Computed values

Y5Sb4Se [Immm] by r²SCAN+rVV10 → electric field gradient (EFG) V_zz at selenium nuclei -2.15 ×10²¹ V/m², Se-site field-gradient asymmetry parameter 0.88
orthorhombic BaCaCd₂F₈ [Pmmm] by DFT (r2SCAN) → electric field gradient (EFG) V_zz at barium nuclei -7.26 ×10²¹ V/m², Ba-site field-gradient asymmetry parameter 0.12, absolute value of the nuclear quadrupole coupling constant of barium 41.4 MHz, highest zero-field quadrupole resonance frequency of the Ba nuclei 20.8 MHz, electric field gradient (EFG) V_zz at calcium nuclei -1.55 ×10²¹ V/m², Ca-site field-gradient asymmetry parameter 0.78
monoclinic C₈H₉NO₆ [Pc] by r²SCAN+rVV10 → electric field gradient (EFG) V_zz at nitrogen nuclei 2.63 ×10²¹ V/m², N-site field-gradient asymmetry parameter 0.65, absolute value of the nuclear quadrupole coupling constant of nitrogen 1.30 MHz, highest zero-field quadrupole resonance frequency of the N nuclei 1.18 MHz
Hf2PdSb [P21/m] by DFT (r2SCAN) → electric field gradient (EFG) V_zz at palladium nuclei -8.93 ×10²¹ V/m², Pd-site field-gradient asymmetry parameter 0.54, absolute value of the nuclear quadrupole coupling constant of palladium 142 MHz, highest zero-field quadrupole resonance frequency of the Pd nuclei 40.7 MHz, electric field gradient (EFG) V_zz at antimony nuclei 4.12 ×10²¹ V/m², Sb-site field-gradient asymmetry parameter 0.93